Crystal & Symmetry & Functional & Mass density [g/cm^3] & Decomposition energy (negative if stable) [meV per atom] \\
\hline
Cs$_{7}$CaPd$_{4}$I$_{24}$ & Cm, monoclinic & HSEsol & 5.17 & 44 \\